DFT results

Ba₂LuAsO₆ (#225)
functional: r2SCAN
cell volume V (40 atoms): 539.7 Å³
volume per atom: 13.49 Å³

Y₃O (#167)
functional: r2SCAN
unit-cell volume (hexagonal axes): 559.9 Å³
number of atoms in the cell: 24